SevenNet-l3i5+D3(BJ) (machine-learned potential) gives cubic BiK3 [Fm-3m, #225] a cell volume V of 622.1 Å³ and a number of formula units Z of 4.
optB88-vdW gives K2O [P42/mnm, #136] a volume of the unit cell of 153.6 Å³, a number of atoms in the cell of 6 and a volume per atom of 25.60 Å³.
AM05 predicts that O2Sn [P42/nmc, #137] has a conventional cell volume of 69.97 Å³ and a number of atoms in the cell of 6.
SevenNet-l3i5 (machine-learned potential) gives InN [F-43m] a cell volume (Z = 4) of 129.5 Å³.